r2SCAN+U run on triclinic Ni2CoV3P6O24 in P1, #1 finished: energy offset ΔE to the next same-spin valence band = 0.22 eV, E_VBM − E_VBM(opposite spin) = 0.59 eV
hybrid DFT (HSE06) run on orthorhombic ordered Na0.8Li0.2I in Immm, #71 finished: heat of formation = -1.45 eV/atom
r2SCAN+rVV10 run on monoclinic ordered PtSe0.5S1.5 in C2/m, #12 finished: bulk modulus K = 44 GPa
hybrid DFT (HSE06) run on orthorhombic ordered ZnTe0.8S0.2 in Imm2, #44, Fe incorporated on the Zn sublattice, 2a (0, 0, 0) finished: transition level ε(1-/0) measured from the VBM = 1.84 eV, transition level ε(1-/0) measured down from the CBM = 0.13 eV
HSE06, on the structure from r2SCAN, of the electrons alone, at long wavelengths run on tetragonal Bi2Ba5O2 in P4/mmm, #123 finished: refractive index from the HSE06 hybrid functional = 2.823, optical birefringence from the HSE06 hybrid functional = 0.239
r2SCAN with HSE06 band edges run on beta-Y2Si2O7 in C2/m, Al on Si's site finished: transition level ε(1-/0) measured from the VBM = 1.29 eV, transition level ε(1-/0) measured down from the CBM = 5.31 eV
r2SCAN + SOC run on ZnBe2Se3 in Cc, electrons finished: Seebeck coefficient S at T = 900 K and doping concentration 1e+18 cm⁻³ = -613 uV/K, Seebeck coefficient S at T = 900 K and doping concentration 1e+19 cm⁻³ = -416 uV/K, Seebeck coefficient S at T = 900 K and doping concentration 1e+20 cm⁻³ = -231 uV/K, Seebeck coefficient S at T = 900 K and doping concentration 1e+21 cm⁻³ = -84 uV/K
r2SCAN+rVV10 run on trigonal Cu3CsO2 in P-3m1, #164, Zn incorporated on the Cu sublattice, substitution level 1/18 finished: total spin moment m_s of the cell = 1 Bohr magnetons, max. atomic spin moment m_s = 0.144 Bohr magnetons
DFT (r2SCAN) run on tetragonal IrNi2Mn in I-4m2, #119 finished: V/N = 12.1 Å3/atom
DFT (PBEsol) run on hexagonal ditungsten nitride (W2N) in P6_3/mmc, #194, (0001) plane strained biaxially by -0.8% finished: near-Fermi-level density of states (DOS, window half-width ≈ 0.2 eV) = 0.589 states/eV per atom, energy relative to the unstrained structure = 3.596 meV/atom, average in-plane normal stress (+ tensile, − compressive) = -6.234 GPa
r2SCAN+rVV10 run on a-Ge6Sb30Te7Se57 (remark: a learned potential made the glass) finished: ρ = 5.034 g cm⁻³, Young's modulus = 16.605 GPa, CN_avg = 2.527, average bond length d_avg = 2.603 Å, formation energy = -0.168 eV/atom
MACE-MPA-0 (machine-learned potential) run on tetragonal La2Sr(110) in I4/mmm, #139, 13.2 Å thick film finished: surface energy γ = 0.52 J/m²
r2SCAN+rVV10 run on GaP(110)/GdTaO4(001) interface finished: ideal work of separation (W_sep) = 0.768 J/m², shortest interfacial contact distance = 1.92 Å, interface dipole = 0.757 eV
DFT (r2SCAN) run on orthorhombic TaZr14Sc in Amm2, #38 finished: shortest Zr–Ta distance = 2.97 Å, NN Zr–Zr separation = 3.02 Å, shortest Sc–Zr distance = 3.14 Å
DFT (r2SCAN) run on trigonal RaBPO5 in P3_221, #154 finished: V_zz at the P nucleus = 5.46 ×10²¹ V/m², asymmetry parameter η of the P EFG tensor = 0.96
DFT (r2SCAN) run on hexagonal CuYCaAs2 in P6_3mc, #186 finished: number of electrons in occupied 4d states per Y atom = 2.0, number of electrons in occupied 3d states per Cu atom = 9.8, mean energy of the filled copper 3d states measured from the Fermi level = -3.52 eV, number of electrons in occupied 4s states per As atom = 1.6, mean energy of the filled arsenic 4s states measured from the Fermi level = -11.03 eV, number of electrons in occupied 4p states per As atom = 4.4
DFT (r2SCAN) run on trigonal Pt2AgSe3 in P-3m1, #164, temp. 300 K finished: 50% thermal conductivity accumulation frequency = 35 cm^-1, 90% thermal conductivity accumulation frequency = 132 cm^-1
rVV10 run on trigonal ordered PtSe1.2Te0.8 in P3m1, #156, at a pressure of 1 GPa finished: lowest ω_opt(Γ) (< 0 if imaginary) = 22.16 cm^-1
DFT (r2SCAN) run on monoclinic BaCsPO4 in P2_1/m, #11 finished: density-of-states mass of conduction electrons = 0.49 m_e, CB effective density of states at 300 K = 8.6e+18 per cm³, energy separation between the two lowest conduction bands = 0.66 eV, hole effective mass = 11 m_e, hole DOS mass m_dh = 19 m_e, hole effective density of states (Nv) at 300 K = 2e+21 per cm³
DFT (r2SCAN) run on monoclinic Cu5Na8O10 in Cm, #8 finished: mass-specific isochoric heat capacity at 298 K = 0.716 J/(g K)
r2SCAN+rVV10 run on tetragonal Ga2NaBr3 in I4/mmm, #139 finished: calculated direct band gap = 1.97 eV
DFT (PBEsol) run on BaSeI in Immm finished: electron effective mass m* = 0.82 m_e
hybrid DFT (HSE06) run on monoclinic SnCdCu2SeS3(20-1) in Cm, #8, Cu2SeS-terminated, with CdSnS2 beneath, from the bulk band edges finished: conduction band minimum below the vacuum level = 5.21 eV
DFT (r2SCAN) run on trigonal Pt2TlS3 in P-3m1, #164, temp. 600 K finished: a-axis lattice thermal conductivity of a single 100 nm grain = 1.3 W/m-K, κ_L along b in a single 100 nm grain = 1.3 W/m-K, lattice thermal conductivity along the c axis within a single 100 nm grain = 0.15 W/m-K
the RPA on formation and cohesion (on r2SCAN's orbitals) run on TaWSi in Pnma finished: cohesive energy E_coh from ACFDT-RPA = 7.32 eV/atom, E_f (RPA) = -0.331 eV/atom
r2SCAN+rVV10 run on a-Hf0.71Al0.19Zr0.1O1.248N0.438 (remark: a learned potential made the glass; this method failed its lab check; its conductivities tend to be low) finished: Allen-Feldman thermal conductivity at 600 K = 0.989 W/m-K
r2SCAN+rVV10 run on Pm-3m TlCl(110) on Fm-3m MgO(100) finished: ideal work of separation (W_sep) = 0.45 J/m², shortest interfacial contact distance = 2.76 Å, interface dipole = 0.01 eV
DFT (r2SCAN) run on tetragonal RhRuBaAs2 in I-4m2, #119 finished: number of electrons in occupied 4s states per As atom = 1.7, mean energy of the filled arsenic 4s states measured from the Fermi level = -11.98 eV, number of electrons in occupied 4p states per As atom = 3.8, mean energy of the filled arsenic 4p states measured from the Fermi level = -4.26 eV
r2SCAN+U run on Sr2CoMoO6 in P-1, (10-1) surface, ending in half a plane of Co over SrO2 finished: occupied surface-state level above the bulk VBM = 0.11 eV, mean of the two principal surface stresses (tension positive) = -1.1 N/m
r2SCAN+rVV10 run on Y2OTe2 in C2/m finished: hole mass 9° off the bc-plane normal = 0.84 m_e, m_h* along b = 1.3 m_e, hole effective mass at 9° from the c axis = 2.7 m_e
DFT (r2SCAN) run on YSc3O in P21/c finished: calculated energy gap = 0.00 eV
DFT (r2SCAN) run on monoclinic silver zinc phosphate (AgZnPO4) in P2_1/c, #14, temp. 300 K finished: 100 × F_cubic/F_harmonic at classical thermal displacements = 15